Simulation summary

Crystal; Space group; Method; Result
LiScP2O7; P21; r2SCAN; "second-order elastic constant C44 55.6 GPa; second-order elastic constant C55 36.8 GPa; second-order elastic constant C66 62.5 GPa; second-order elastic constant C15 -26.6 GPa; second-order elastic constant C25 -25.2 GPa; second-order elastic constant C35 -23.1 GPa"
Ba(BF₄)₂; No. 166; r2SCAN; "me* (DOS) 0.60 mₑ; effective density of states in the conduction band at room temperature 1.2e+19 per cm³; energy difference between the first and second conduction bands 0.58 eV; hole effective mass mp* 7.5 mₑ; hole DOS mass mdh 20 mₑ; effective density of states at the valence band edge at room temperature 2.3e+21 per cm³"